First-principles data

Crystal; Method; Remark; Result
glassy HfO2–Al2O3–SiO2 (75.1 mol% HfO2, 15.6 mol% Al2O3, 9.2 mol% SiO2); r2SCAN with HSE06's shift; a learned potential made the glass; "calculated Tauc gap 5.61 eV; refractive index at 633 nm 1.951"
glassy TiO2–GeO2–Ta2O5 (51.4 mol% TiO2, 36.9 mol% GeO2, 11.7 mol% Ta2O5); r2SCAN with HSE06's shift; a learned potential made the glass; "calculated Tauc gap 4.432 eV; refractive index at 633 nm 2.048"
glassy Ga2O3–In2O3–WO3 (46 mol% Ga2O3, 31 mol% In2O3, 23 mol% WO3); r2SCAN with HSE06's shift; a learned potential made the glass; "calculated Tauc gap 3.564 eV; refractive index at 633 nm 2.003"
glassy Hf0.5La0.5O0.7N0.7; r2SCAN with HSE06's shift; a learned potential made the glass; "calculated Tauc gap 3.17 eV; refractive index at 633 nm 2.416"
glassy SiO2–Al2O3–HfO2 (45 mol% SiO2, 18.3 mol% Al2O3, 36.7 mol% HfO2); r2SCAN with HSE06's shift; a learned potential made the glass; "calculated Tauc gap 6.115 eV; refractive index at 633 nm 1.726"
glassy Al2O3–Ta2O5–HfO2 (25.8 mol% Al2O3, 25.8 mol% Ta2O5, 48.5 mol% HfO2); r2SCAN with HSE06's shift; a learned potential made the glass; "calculated Tauc gap 4.936 eV; refractive index at 633 nm 1.983"
glassy MgO–Al2O3–HfO2 (47.9 mol% MgO, 22.7 mol% Al2O3, 29.4 mol% HfO2); r2SCAN with HSE06's shift; a learned potential made the glass; "calculated Tauc gap 5.570 eV; refractive index at 633 nm 1.802"
glassy Si0.8Mg0.15B0.05O1.37N0.3; r2SCAN with HSE06's shift; a learned potential made the glass; "calculated Tauc gap 5.606 eV; refractive index at 633 nm 1.612"
glassy Ta2O5–Y2O3 (73 mol% Ta2O5, 27 mol% Y2O3); r2SCAN with HSE06's shift; a learned potential made the glass; "calculated Tauc gap 4.858 eV; refractive index at 633 nm 2.066"
amorphous Sr38Si32Al30 oxide; r2SCAN with HSE06's shift; a learned potential made the glass; "calculated Tauc gap 5.719 eV; refractive index at 633 nm 1.644"
glassy TiO2-SiO2 (molar ratio 87:13); r2SCAN with HSE06's shift; a learned potential made the glass; "calculated Tauc gap 4.05 eV; refractive index at 633 nm 2.293"
glassy SnO2–Al2O3–GeO2 (68.9 mol% SnO2, 13 mol% Al2O3, 18.1 mol% GeO2); r2SCAN with HSE06's shift; a learned potential made the glass; "calculated Tauc gap 2.665 eV; refractive index at 633 nm 1.978"
amorphous Hf68La32 oxynitride with 27% N; r2SCAN with HSE06's shift; a learned potential made the glass; "calculated Tauc gap 3.55 eV; refractive index at 633 nm 2.257"
glassy Ge22As44Se34 (at.%); r2SCAN with HSE06's shift; "a learned potential made the glass; this method failed a lab check: Tauc gap, between like materials"; calculated Tauc gap 1.081 eV
glassy Al2O3–HfO2 (48.1 mol% Al2O3, 51.9 mol% HfO2); r2SCAN with HSE06's shift; a learned potential made the glass; "calculated Tauc gap 5.788 eV; refractive index at 633 nm 1.850"
glassy As25Te27Se29S19 (at.%); r2SCAN with HSE06's shift; "a learned potential made the glass; this method failed a lab check: Tauc gap, between like materials"; calculated Tauc gap 0.968 eV
glassy Ge22Te55Se23 (at.%); r2SCAN with HSE06's shift; "a learned potential made the glass; this method failed a lab check: Tauc gap, between like materials"; calculated Tauc gap 0.853 eV
amorphous Zr42Al30Hf28 oxynitride with 10% N; r2SCAN with HSE06's shift; a learned potential made the glass; "calculated Tauc gap 4.236 eV; refractive index at 633 nm 2.128"
glassy Se60Ge30Sb10; r2SCAN with HSE06's shift; "a learned potential made the glass; this method failed a lab check: Tauc gap, between like materials"; calculated Tauc gap 1.344 eV
glassy Ge24Sb15Te19Se42 (at.%); r2SCAN with HSE06's shift; "a learned potential made the glass; this method failed a lab check: Tauc gap, between like materials"; calculated Tauc gap 1.061 eV